Computed values

With DFT-PBEsol, we obtain for Al<sub>2</sub>InGaP<sub>3</sub>Sb (space group Amm2, No. 38) a volume of the conventional unit cell of 376.2 Å³, a number of formula units Z of 2 and a volume per atom of 23.51 Å³.
With DFT-r2SCAN, we obtain for AcNiSi2 (space group Cmcm) a volume of the conventional unit cell (Z = 4) of 310.2 Å³.